According to r²SCAN+rVV10 with HSE06 band edges, MoTe2 monolayer supported on HfN(100) (remark: this method failed a lab check: a barrier's change between two contacts, against spectra) has an n-type Schottky barrier of 0.515 eV and a p-type Schottky barrier of 0.861 eV.
At the r²SCAN+rVV10 with HSE06 band edges level, a PdTe2(0001) (P-3m1)/TiP2S6(110) (Fdd2) stack (remark: this method failed a lab check: a barrier's change between two metals on one substrate) shows an n-type Schottky barrier of 0.60 eV and a p-type Schottky barrier of 1.73 eV.
According to r²SCAN with HSE06 band edges, NbNi3 on AlGaN2(10-10) (remark: this method failed its lab check) has an n-type Schottky barrier of 1.97 eV and a p-type Schottky barrier of 2.21 eV.
At the r²SCAN with hybrid band edges level, amorphous Zn0.6Sn0.4O1.4 on GaN (remark: a learned potential made the glass; this method failed a lab check: barrier for electrons) shows an electron barrier from GaN into Zn0.6Sn0.4O1.4 of -0.985 eV.
At the r²SCAN+rVV10 with HSE06 band edges level, BN(0001) (layered boron nitride type) with a NiAl(110) overlayer shows an n-type Schottky barrier of 3.66 eV.
At the r²SCAN+rVV10 with HSE06 band edges level, a Hf2Te(100) (C2/m)/ZnWO4(110) (P2/c) stack (remark: this method failed a lab check: a barrier's change between two metals on one substrate) shows an n-type Schottky barrier of 0.39 eV and a p-type Schottky barrier of 3.96 eV.
At the r²SCAN+rVV10 with HSE06 band edges level, a LiPd(10-10) (P-6m2)/Cu2ZnSiTe4(001) (I-42m) stack (remark: this method failed a lab check: a barrier's change between two metals on one substrate) shows an n-type Schottky barrier of 0.53 eV and a p-type Schottky barrier of 0.35 eV.
At the r²SCAN+rVV10 with HSE06 band edges level, bixbyite-structured Sc2O3(110) with a CoAl(110) overlayer shows an n-type Schottky barrier of 1.83 eV.
At the r²SCAN+rVV10 with HSE06 band edges level, a TiN(100) (Fm-3m)/NaF(100) (Fm-3m) stack (remark: this method failed a lab check: a barrier's change between two metals on one substrate) shows an n-type Schottky barrier of 2.19 eV and a p-type Schottky barrier of 6.64 eV.
According to r²SCAN+rVV10 with HSE06 band edges, an Ag(110) (Fm-3m)/KTbS2(10-14) (R-3m) stack (remark: this method failed a lab check: a barrier's change between two metals on one substrate; 4f levels left out) has an n-type Schottky barrier of 0.743 eV and a p-type Schottky barrier of 2.40 eV.
According to r²SCAN+rVV10 with HSE06 band edges, an YbHg(100) (Pm-3m)/SiSe2(010) (Ibam) stack (remark: this method failed a lab check: a barrier's change between two metals on one substrate) has an n-type Schottky barrier of 0.83 eV and a p-type Schottky barrier of 1.83 eV.
At the r²SCAN with hybrid band edges level, amorphous Ge0.9Dy0.1O1.95 on 4H-SiC (remark: a learned potential made the glass; this method failed a lab check: barrier for electrons; 4f levels left out) shows an electron barrier from 4H-SiC into Ge0.9Dy0.1O1.95 of 0.135 eV.
At the r²SCAN+rVV10 with HSE06 band edges level, P6/mmm SrPd5(10-10) on P-3m1 CaMg2As2(10-11) (remark: this method failed a lab check: a barrier's change between two metals on one substrate) shows an n-type Schottky barrier of 0.998 eV and a p-type Schottky barrier of 0.844 eV.
At the r²SCAN+rVV10 with HSE06 band edges level, a Co(10-10) (P63/mmc)/SrSi6N8(010) (Imm2) stack (remark: this method failed a lab check: a barrier's change between two metals on one substrate) shows an n-type Schottky barrier of 2.51 eV and a p-type Schottky barrier of 1.93 eV.
At the r²SCAN with HSE06 band edges level, InGaAs2(001) contacted by Yb3Si5 (remark: this method failed a lab check: a barrier's change between two contacts on one III–V crystal; this method failed a lab check: a barrier's change between two nitrides or other such compounds on Si or Ge) shows an n-type Schottky barrier of -0.10 eV and a p-type Schottky barrier of 0.62 eV.
At the r²SCAN+rVV10 with HSE06 band edges level, a Gd2BiO2(001) (I4/mmm)/ZnS(100) (F-43m) stack (remark: this method failed a lab check: a barrier's change between two metals on one substrate; 4f levels left out) shows an n-type Schottky barrier of 1.17 eV and a p-type Schottky barrier of 2.23 eV.
According to r²SCAN+rVV10 with HSE06 band edges, Pm-3m MgAu(110) on F-43m AgI(110) (remark: this method failed a lab check: a barrier's change between two metals on one substrate) has an n-type Schottky barrier of 0.77 eV and a p-type Schottky barrier of 1.50 eV.
According to r²SCAN+rVV10 with HSE06 band edges, TiN(001) on ZrO2(100) (polar orthorhombic hafnia structure) has an n-type Schottky barrier of 1.30 eV. Measurements on TiN on ZrO2 find a Schottky barrier for electrons of 2 eV (film, in ZrO2/SrO/ZrO2 capacitor stack, approximate, internal photoemission).
At the r²SCAN with HSE06 band edges level, V on AlSb(110) (remark: this method failed a lab check: a barrier's change between two contacts on one III–V crystal; this method failed a lab check: a barrier's change between two nitrides or other such compounds on Si or Ge) shows an n-type Schottky barrier of 0.681 eV and a p-type Schottky barrier of 0.890 eV.
According to r²SCAN with HSE06 band edges, Si(111) contacted by MoSi2, with Sc segregated at the interface (remark: this method failed its lab check) has an n-type Schottky barrier of 0.38 eV and a p-type Schottky barrier of 0.74 eV.
At the r²SCAN with HSE06 band edges level, 4H-SiC(000-1) contacted by CaSi (remark: this method failed its lab check) shows an n-type Schottky barrier of 2.36 eV and a p-type Schottky barrier of 0.77 eV.
According to r²SCAN+rVV10 with HSE06 band edges, antimonene monolayer supported on Mo(111) (remark: the sheet didn't stay whole; this method failed a lab check: a barrier's change between two contacts, against spectra) has an n-type Schottky barrier of 0.934 eV and a p-type Schottky barrier of 0.536 eV.
According to r2SCAN meta-GGA, substitutional Se on the Ge site at the PdGe(001)/Ge(111) interface (1.2×10¹⁴ per cm²) (remark: an idealized interface; this method failed its lab check) has an electron Schottky barrier height of 0.28 eV and a ΦBp of 0.07 eV.
According to r²SCAN+rVV10 with HSE06 band edges, an Ag(110) (Fm-3m)/Ba2ZnAs2(110) (Ibam) stack, fit 2 (remark: this method failed a lab check: a barrier's change between two metals on one substrate) has an n-type Schottky barrier of 0.450 eV and a p-type Schottky barrier of 0.666 eV.